| Compound | Symmetry | Theory | Result |
|---|---|---|---|
| rhombohedral Pt₂Ge₃Se₅ | No. 166 | DFT-r2SCAN | unit cell volume (hexagonal axes) 597.0 Å³; number of atoms in the cell 30; volume per atom 19.90 Å³ |
| dyscrasite (Ag₃Sb) | No. 25 | DFT-r2SCAN | conventional cell volume 78.84 Å³; number of atoms in the cell 4 |
| orthorhombic ZrNbW₂N₂ | No. 38 | MACE-MPA-0 (machine-learned potential) | cell volume V (Z = 2) 164.5 Å³; volume per atom 13.71 Å³ |
| hexagonal Ba₃Pt₅Ga₆ | No. 189 | DFT-r2SCAN | unit cell volume (Z = 1) 341.2 Å³ |
| SiO2 | P1 | rigid-ion Morse (force field) | unit cell volume 214.2 Å³; number of formula units Z 4 |
| rhombohedral Sn₄CdSe₂Te₃ | No. 160 | DFT-r2SCAN | unit-cell volume (hexagonal axes, 30 atoms) 888.1 Å³ |
| monoclinic Mg₂SiGeP₂As₂ | No. 5 | DFT-r2SCAN | conventional cell volume 362.1 Å³; number of formula units Z 2; volume per atom 22.63 Å³ |
| ZrPtAg | I4mm | OFR2 | unit cell volume 106.5 Å³; number of formula units Z 2 |
| Cs2Ca2BrCl5 | I4/mmm | DFT-PBE | unit cell volume (20 atoms) 671.9 Å³ |
| orthorhombic LaPTe | No. 62 | SevenNet-l3i5 (machine-learned potential) | unit cell volume 335.3 Å³; number of atoms in the cell 12 |
| orthorhombic InGaPSb | No. 25 | DFT-PBEsol | cell volume 214.3 Å³; number of formula units Z 2; volume per atom 26.79 Å³ |
| tetragonal V₃Te₂ | No. 139 | r2SCAN+rVV10 | cell volume 198.3 Å³; number of formula units Z 2 |